DFT results

When tetragonal AgPd₃Ca₂Sb₄ (P4̄m2, No. 115) is calculated with r2SCAN, the energy above the convex hull is 53 meV per atom, the cohesive energy is 3.62 eV/atom, the N(EF) is 0.31 per eV per atom, the unrenormalised electronic heat capacity coefficient is 7.3 mJ/(mol K²), the density is 7.15 g/cm3 and the formation energy per atom including spin-orbit coupling is -0.660 eV/atom. When monoclinic ordered RhSb₀.₂₅As₀.₇₅ (Pm, No. 6) is calculated with r2SCAN, the energy above the convex hull is 40 meV per atom, the cohesive energy is 4.62 eV/atom, the N(EF) is 0.44 per eV per atom, the unrenormalised electronic heat capacity coefficient is 2.08 mJ/(mol K²), the density is 9.59 g/cm3 and the formation energy per atom including spin-orbit coupling is -0.499 eV/atom. When cubic Pd₂HfMg (Fm3̄m, No. 225) is calculated with PBEsol, the min. optical phonon freq. at Γ (imag. as negative) is 102.6 1/cm, the average linear thermal expansion coefficient at room temperature is 11.18 ppm/K, the heat-capacity-weighted average of the mode Grüneisen parameters at room temperature is 1.996, the isobaric heat capacity at room temperature is 98.56 J/(mol K) and the entropy at 298.15 K is 154.08 J/(mol K). We ran r2SCAN on Co4GeN (C2/c) and found that its energy above the convex hull is 173 meV per atom, its cohesive energy is 4.48 eV/atom, its N(EF) is 0.49 per eV per atom, its unrenormalised electronic heat capacity coefficient is 6.96 mJ/(mol K²) and its density is 8.48 g/cm3. We ran r2SCAN on Ta2FePt6 (C2/m) and found that its energy above the convex hull is 97 meV per atom, its cohesive energy is 6.67 eV/atom, its N(EF) is 0.42 per eV per atom, its unrenormalised electronic heat capacity coefficient is 9.00 mJ/(mol K²), its density is 19.06 g/cm3 and its formation energy per atom including spin-orbit coupling is -0.577 eV/atom. We ran PBEsol+DMFT on PdF3 (R-3c) (+5.4% shear strain between [1-100] and [11-20]) and found that its Sommerfeld coefficient γ is 12.832 mJ/(mol K²). When tetragonal Ni₂SrSi₂N (I4/mmm, No. 139) (+3% uniaxial deformation along [100], cell otherwise fixed) is calculated with PBEsol+DMFT, the Sommerfeld coefficient γ is 5.568 mJ/(mol K²). We ran PET-MAD, harmonic, at constant volume, on a structure that the potential relaxed and DFT didn't on monoclinic Zn₂Sr₂SiN₄ (C2/c, No. 15) and found that its MLIP harmonic CV(298 K) is 174.6 J/(mol K). When orthorhombic ordered CaTe₀.₈Se₀.₂ (Immm, No. 71) is calculated with r2SCAN+rVV10, the lattice vibrational entropy at 50 K is 10.2 J/(mol K), the lattice vibrational entropy at 100 K is 30.0 J/(mol K), the lattice vibrational entropy at 200 K is 59.4 J/(mol K), the lattice vibrational entropy at 298 K is 78.2 J/(mol K), the lattice vibrational entropy at 600 K is 112.4 J/(mol K) and the lattice vibrational entropy at 1000 K is 137.6 J/(mol K). When orthorhombic W₃ScB₄ (Pmm2, No. 25) is calculated with r2SCAN, the energy above the convex hull is 66 meV per atom, the cohesive energy is 7.10 eV/atom, the N(EF) is 0.21 per eV per atom, the unrenormalised electronic heat capacity coefficient is 4.00 mJ/(mol K²), the density is 12.33 g/cm3 and the formation energy per atom including spin-orbit coupling is -0.496 eV/atom. We ran r2SCAN on hexagonal Fe₃CaSi₂ (P6/mmm, No. 191) and found that its energy above the convex hull is 96 meV per atom, its cohesive energy is 4.49 eV/atom, its N(EF) is 0.64 per eV per atom, its unrenormalised electronic heat capacity coefficient is 9.06 mJ/(mol K²) and its density is 5.00 g/cm3. We ran PBEsol+DMFT on monoclinic PtMnSi₂ (P2₁, No. 4) and found that its Sommerfeld coefficient γ is 21.504 mJ/(mol K²). When tetragonal Co₂NbB₂ (I4/mmm, No. 139) is calculated with r2SCAN, the energy above the convex hull is 16 meV per atom, the cohesive energy is 6.14 eV/atom, the N(EF) is 0.54 per eV per atom, the unrenormalised electronic heat capacity coefficient is 6.40 mJ/(mol K²) and the density is 8.09 g/cm3. We ran r2SCAN+rVV10 on monoclinic AgSeO₃ (P2₁/m, No. 11) and found that its energy above the convex hull is 125 meV per atom, its cohesive energy is 3.38 eV/atom, its N(EF) is 0.35 per eV per atom, its unrenormalised electronic heat capacity coefficient is 4.10 mJ/(mol K²) and its density is 5.55 g/cm3. We ran PBEsol+DMFT on rhombohedral NiCo₃AgNb (R3m, No. 160) and found that its Sommerfeld coefficient γ is 46.650 mJ/(mol K²). When orthorhombic NbNi₂BO₆ (Pnma, No. 62) is calculated with r2SCAN+U, the Cv(50 K) is 14 J/(mol K), the Cv(100 K) is 56 J/(mol K), the Cv(200 K) is 127 J/(mol K), the Cv(298 K) is 170 J/(mol K), the Cv(600 K) is 222 J/(mol K) and the Cv(1000 K) is 239 J/(mol K). We ran r2SCAN on orthorhombic Rh₅Y₂Sb₃ (Cmc2₁, No. 36) and found that its energy above the convex hull is 82 meV per atom, its cohesive energy is 5.05 eV/atom, its N(EF) is 0.62 per eV per atom, its unrenormalised electronic heat capacity coefficient is 14.5 mJ/(mol K²), its density is 9.17 g/cm3 and its formation energy per atom including spin-orbit coupling is -0.732 eV/atom. When cubic BiFe₄As₁₂ (Im3̄, No. 204) is calculated with r2SCAN, the energy above the convex hull is 77 meV per atom, the cohesive energy is 3.28 eV/atom, the N(EF) is 0.27 per eV per atom, the unrenormalised electronic heat capacity coefficient is 10.7 mJ/(mol K²), the density is 7.44 g/cm3 and the formation energy per atom including spin-orbit coupling is -0.025 eV/atom. When tetragonal AlCoGe (100) (P4/nmm, No. 129) (7.8-Å-thick slab) is calculated with PBEsol+DMFT, the Sommerfeld coefficient γ is 6.735 mJ/(mol K²). When NiV (Pm-3m) is calculated with PBEsol+DMFT, the Sommerfeld coefficient γ is 18.384 mJ/(mol K²). When tetragonal Ga₆ScLa (P4/mmm, No. 123) is calculated with r2SCAN, the energy above the convex hull is 125 meV per atom, the cohesive energy is 3.60 eV/atom, the N(EF) is 0.47 per eV per atom, the unrenormalised electronic heat capacity coefficient is 8.80 mJ/(mol K²) and the density is 6.41 g/cm3. When antiperovskite Sc₃CSn is calculated with r2SCAN, the average linear thermal expansion coefficient at room temperature is 8.177 ppm/K, the heat-capacity-weighted average of the mode Grüneisen parameters at room temperature is 1.349, the isobaric heat capacity at room temperature is 110.50 J/(mol K) and the entropy at 298.15 K is 129.00 J/(mol K). We ran r2SCAN on triclinic Mo₃FeS₄ (P1̄, No. 2) and found that its Cv(50 K) is 27.2 J/(mol K), its Cv(100 K) is 83.2 J/(mol K), its Cv(200 K) is 151.2 J/(mol K), its Cv(298 K) is 175.2 J/(mol K), its Cv(600 K) is 192.8 J/(mol K) and its Cv(1000 K) is 196.8 J/(mol K). When Pt₃Sn with Ga substituted for 1 of the 5 Sn atoms is calculated with r2SCAN, the (V_compound − V_elements)/V_elements is -10.6 %, the heat of formation is -0.435 eV/atom and the energy relative to competing phases is 0.00061 eV/atom.